DFT results

Calculations on LaFeNi8Zn4 (I4/mcm) with r2SCAN meta-GGA yield a net magnetic moment of 5.00 μB/formula unit.